DFT results

At the r2SCAN+D4 level, AlGeTe₃ [No. 162] shows an E_exf of 14.1 meV/Å².